| Compound | Space group | Functional | Remark | Result |
|---|---|---|---|---|
| BaIr2In9 | P6/mmm | GGA-PBEsol | - | magnetic moment 0.00 μB/formula unit |
| Li2ZnF4 | #12 | r²SCAN | - | magnetic moment 0.00 μB per formula unit |
| HfO(SeO3) | #62 | r2SCAN+D4 | - | total spin moment 0.00 μB per formula unit |
| NaAg2FeO3 | #136 | r²SCAN | - | magnetic moment 0.00 μB per formula unit |
| 1T-chromium ditelluride | #164 | r²SCAN | the magnetic order is undecided | magnetic moment per formula unit 2.57 μB |
| CoAs2O6 | #162 | GGA-PBEsol | not the ground state | magnetic moment 3.00 μB/formula unit |
| ScHf2S6 | P-3m1 | r2SCAN+rVV10 | - | magnetic moment per formula unit 0.00 μB |
| Cs5Fe2MnO6 | #122 | r²SCAN | another spin order may be lower | net moment per formula unit 12.00 μB |
| sodium orthothioborate (Na3BS3) | #15 | GGA-PBE | - | total spin moment per formula unit 0.00 μB |
| VFeRu2 | #225 | r²SCAN | - | net moment 4.69 μB per formula unit |
| CoCrF6 | #2 | r2SCAN+U | - | magnetic moment 1.00 μB/formula unit |
| Rh2PbBi | #187 | r²SCAN | - | magnetic moment per formula unit 0.00 μB |
| Ti2MoIn | #225 | r²SCAN | - | magnetic moment per formula unit 0.00 μB |
| CsNaLi6Si8O20 | #2 | r2SCAN+rVV10 | - | net magnetic moment 0.00 μB/formula unit |
| K3BrCl2 | #164 | optB86b-vdW | - | total spin moment 0.00 μB per formula unit |
| KZnCrF6 | #163 | r2SCAN+U | - | magnetic moment per formula unit 3.00 μB |